Simulation summary

Q: What does r2SCAN meta-GGA give for Cu3Ba2O5 (space group Cmmm) (at 600 K)?
A: The lattice thermal conductivity (a) is 3.5 W/(m K), the lattice thermal conductivity (b) is 2.6 W/(m K) and the lattice thermal conductivity (c) is 1.5 W/(m K).

Task: estimate the r2SCAN meta-GGA result for Sr2Pd6BP (space group R-3m).
Answer: wavelength (dip in reflectance) 450 nm and reflectance (dip in reflectance) 38 %

Q: What does r2SCAN with HSE06 band edges give for O vacancy in Sn3O4 (space group P42/mbc) (site 8g at 0.33 0.83 0.25) (remark: further charges may be stable)?
A: The unpaired electrons (charge +2) is 0.00, the unpaired electrons (charge +1) is 1, the unpaired electrons (charge 0) is 0.00, the unpaired electrons (charge -1) is 1 and the unpaired electrons (charge -2) is 0.00.

Task: estimate the HSE06 hybrid DFT result for a neutral vacancy on the tellurium sublattice (V(Te)) (site 1 of 4) in Pb7Se3Te4 (space group P1) (42-atom cell).
Answer: computed widest gap near the Fermi level 0.483 eV and computed gap between filled and empty levels 0.451 eV